Computed values

compound, space group, system, theory, CO adsorption energy (HSE06+D4) [eV]
CuZn2AlS4(110) surface, "Pmn21, orthorhombic", slab: large, the study of adsorption in HSE06+D4 (starting from r²SCAN's structures), -0.56
Ti3Nb2MoB4(012) surface, "P2/m, monoclinic", -, the study of adsorption in HSE06+D4 (starting from r²SCAN's structures), -3.252